Computed values

Calculations on CsPd2Sb (P63/mmc) with r2SCAN+rVV10 yield an incompressibility of 44 GPa.
With r2SCAN+rVV10, we obtain for a (10$\bar{1}$4) slab of rhombohedral Sb$_{16}$Te$_{3}$ (R$\bar{3}$m, #166) (Sb-terminated, with Sb, Sb, Sb and Te beneath) a work function Φ of 4.47 eV.
With r2SCAN+rVV10, we obtain for monoclinic NaC$_{6}$O$_{2}$Br$_{4}$ (P2$_{1}$/c, #14) an O a-axis RMS displacement at 298 K of 0.104 Å, a root-mean-square displacement of oxygen atoms along b at 298 K of 0.170 Å, a root-mean-square displacement of oxygen along the c axis at 298 K of 0.174 Å, a Br a-axis RMS displacement at 298 K of 0.162 Å, a root-mean-square displacement of bromine atoms along b at 298 K of 0.155 Å and a root-mean-square displacement of bromine along the c axis at 298 K of 0.155 Å.
With r2SCAN+U, we obtain for monoclinic Cu$_{2}$CoB$_{2}$O$_{6}$ (P2$_{1}$/c, #14) an effective mass of holes at 5° to the bc-plane normal of 2.1 m0 and a m$_{h}$ at 5° to [001] of 5.7 m0.
Calculations on Rb2KLuBr6 (Fm-3m) with r2SCAN+rVV10 yield a minimum lutetium–bromine bond distance d$_{min}$ of 2.71 Å, a minimum potassium–bromine bond distance d$_{min}$ of 3.03 Å and a minimum rubidium–bromine bond distance d$_{min}$ of 4.06 Å.
With DFT (r2SCAN), we obtain for hexagonal Zr$_{5}$Ga$_{3}$O (P6$_{3}$/mcm, #193) a partial DOS of Zr 4d states at E$_{F}$ per eV and Zr atom of 0.79, a partial DOS of Ga 4s states at E$_{F}$ per eV and Ga atom of 0.008, a partial DOS of Ga 4p states at E$_{F}$ per eV and Ga atom of 0.21 and a partial DOS of O 2p states at E$_{F}$ per eV and O atom of 0.11.
Calculations on the 119Sn Mössbauer resonance in orthorhombic Cs$_{3}$GaSn$_{4}$ (Pmmn, #59) with DFT (r2SCAN) yield a mean IS (vs. CaSnO$_{3}$ or SnO$_{2}$) of 2.35 mm/s.
With DFT (r2SCAN), we obtain for Ba2Mg12Ag5 (R-3m) a real part of the dielectric constant at a wavelength of 633 nm of -14 and an optical dielectric constant (imaginary part, 633 nm) of 17.
With r2SCAN+rVV10 shifted to the HSE06 gap, we obtain for triclinic C$_{18}$H$_{34}$MnN$_{4}$O$_{14}$ (P$\bar{1}$, #2) a photon energy at which the direct absorption coefficient reaches 1 μm⁻¹ of 5.12 eV, a computed E$_{onset}$ − E$_{g}$ of 1.64 eV, a photon energy at which the direct absorption coefficient reaches 10 μm⁻¹ of 5.18 eV, a direct optical absorption coefficient α at λ = 589 nm of 0.00 per μm and an ideal PCE at 0.5 μm absorber thickness (direct transitions only) of 0.1 %.
With DFT (r2SCAN), we obtain for rhombohedral La$_{2}$Ni$_{2}$Zn$_{15}$ (R$\bar{3}$m, #166) a colour parameter L* of 84, an a* of -1, a b* coordinate in CIELAB colour space of 3 and a C* value in CIELAB color space of 4.
With HISS, we obtain for Cu2ZnGeTe4 (I-4) (+1% biaxial strain in the (110) plane) a mean atomic volume of 27.5 Å^3/atom.
Calculations on CsLaO2 (R-3m) with DFT (r2SCAN) (remark: doubtful) yield a hole conductivity effective mass (directional harmonic mean) of 1.168 m0.